Calculated properties

diamond cubic elemental silicon in #227, Fe interstitial defect adjacent to substitutional Au
functional: r2SCAN
binding energy Eb ((Au_Si-Fe_i)• from Au_Si× + Fe_i•, > 0 is attractive): 0.91 eV
binding energy Eb ((Au_Si-Fe_i)× from Au_Si′ + Fe_i•, > 0 is attractive): 1.17 eV
binding energy Eb ((Au_Si-Fe_i)′ from Au_Si′ + Fe_i×, > 0 is attractive): 0.70 eV

Ni3RhIr2 in #70
functional: r2SCAN with spin–orbit coupling
mL(Ir) with spins along the a direction: -0.009 Bohr magnetons
Ir orbital moment for magnetization along the c axis: -0.013 Bohr magnetons

AlSiCN in #156
functional: r2SCAN
energy relative to competing phases: 30 meV/atom

LiOH in Ama2
functional: revM06
computed band gap: 8.4 eV

monoclinic hafnium dioxide, vacant O site adjacent to a substitutional Mg impurity at the Hf site
functional: HSE06
remark: the host may rearrange around Mg_Hf–v_O(+2)
metastable E(2+/+) - E_VBM: 1.22 eV
metastable E_CBM - E(2+/+): 4.47 eV

Co3Si2 in P4/mmm
functional: PBEsol+DMFT
maximum long-time d-shell magnetic moment in the paramagnetic phase: 1.585 Bohr magnetons
largest instantaneous d-electron local moment: 1.853 Bohr magnetons

Ta2CoAl3 in #194
functional: r2SCAN
remark: metallic, and in good metals electrons carry most of the heat
bulk modulus divided by modulus of rigidity: 1.40
longitudinal speed of sound: 6.06 km/s
transverse sound velocity: 3.66 km/s
vm: 4.05 km/s
Debye temperature: 493 K
minimum lattice thermal conductivity κ_min: 1.2 W/m-K

YScAsTe in #160
functional: PBEsol
direction-averaged resistivity scaling figure of merit (ρ0λ): 22.36 10⁻¹⁶ Ω m²
basal-plane ρλ: 16.75 10⁻¹⁶ Ω m²
ρλ along the c-axis: 67.82 10⁻¹⁶ Ω m²
Poisson's ratio (Voigt–Reuss–Hill average): 0.237
speed of sound (longitudinal, polycrystalline): 4.958 km/s
polycrystalline transverse sound velocity: 2.909 km/s

Y3Au3Sb4 in #220, gap: HSE06
functional: Meep, on r2SCAN+rVV10 with the gap of HSE06
best focus (BF) difference between two pitches on the photomask: 9.8 nm
dense-line contrast of the mask: 94.4 %

Sc4In5Al2 in P2/m
functional: r2SCAN
incompressibility: 74 GPa

ordered Cd0.2Zn0.8Te in #156
functional: r2SCAN with spin–orbit coupling
intrinsic σ/τ along the a axis at 600 K: 2.4e-05 ×10¹⁸ per Ω m s
intrinsic σ/τ along the a axis at 900 K: 0.0020 ×10¹⁸ per Ω m s
undoped electrical conductivity over relaxation time along the c axis at 600 K: 1.4e-05 ×10¹⁸ per Ω m s
undoped electrical conductivity over relaxation time along the c axis at 900 K: 0.00088 ×10¹⁸ per Ω m s

TaW5Nb in #42
functional: HSE06
D(E) averaged from about 0.2 eV below to about 0.2 eV above EF: 0.355 states/eV per atom

Zr2Ir5Sn in #55, 193Ir Mössbauer spectrum
functional: r2SCAN
mean IS (vs. metallic Ir): 0.10 mm/s

HfNi2Si2 in #129
functional: r2SCAN
shear modulus G: 70.7 GPa
elastic modulus: 189 GPa
lateral contraction ratio ν: 0.34
ρ: 8.80 g/cm³
bulk modulus: 192 GPa
elastic anisotropy index Aᵁ: 1.5

CuNiGaF6 in #163
functional: r2SCAN+U
bulk modulus divided by modulus of rigidity: 5.75
longitudinal speed of sound: 4.28 km/s
transverse sound velocity: 1.61 km/s
vm: 1.82 km/s
Debye temperature: 239 K
minimum lattice thermal conductivity κ_min: 0.80 W/m-K

film of largely disordered MgZn on amorphous zirconia, with 2 O/nm² at the interface
functional: r2SCAN with HSE06 band edges
remark: a learned potential made the glass; doubtful
φBp: 4.311 eV